Simulation summary

Compound  Space group  Theory  Result
LaIr4In2Ge4  I-42m  r²SCAN  states at Fermi level with spin-orbit coupling 0.27 per eV per atom
Bi₂CdNpO₈  Cmmm  r²SCAN  states at Fermi level with spin-orbit coupling 0.12 per eV per atom
Y₂Au₃Zn  Fmmm  r²SCAN  states at Fermi level with spin-orbit coupling 0.62 per eV per atom
Au8ZnGa2  P-1  r²SCAN  states at Fermi level with spin-orbit coupling 0.22 per eV per atom
PdPtGe  F4̄3m  r²SCAN  states at Fermi level with spin-orbit coupling 0.48 per eV per atom
Ca₄IrIn  P1̄  r²SCAN  states at Fermi level with spin-orbit coupling 0.40 per eV per atom
Au₄Ge  Cmmm  r²SCAN  states at Fermi level with spin-orbit coupling 0.35 per eV per atom
Sc₂PtCu₂  Immm  r²SCAN  states at Fermi level with spin-orbit coupling 0.51 per eV per atom; cohesive energy with spin-orbit coupling 4.79 eV/atom
Ti₂TaCu₆  P6/mmm  r²SCAN  states at Fermi level with spin-orbit coupling 0.44 per eV per atom; cohesive energy with spin-orbit coupling 4.53 eV/atom
Ag8Au2Zn  C2/m  r²SCAN  states at Fermi level with spin-orbit coupling 0.25 per eV per atom
VMoIr₂  P4/mmm  r²SCAN  states at Fermi level with spin-orbit coupling 0.82 per eV per atom
MnIrAsO6  P-31c  r²SCAN+U  states at Fermi level with spin-orbit coupling 0.19 per eV per atom
TiIr₄Al₃  I4/mmm  r²SCAN  states at Fermi level with spin-orbit coupling 0.31 per eV per atom; cohesive energy with spin-orbit coupling 6.14 eV/atom
TaFe₅Pt₆  Cmmm  r²SCAN  states at Fermi level with spin-orbit coupling 0.52 per eV per atom; cohesive energy with spin-orbit coupling 5.54 eV/atom
VW5Cr4  P4/mmm  r²SCAN  states at Fermi level with spin-orbit coupling 0.52 per eV per atom; cohesive energy with spin-orbit coupling 5.56 eV/atom
Ca₂Au₃Al₄Sn  P4̄m2  r²SCAN  states at Fermi level with spin-orbit coupling 0.38 per eV per atom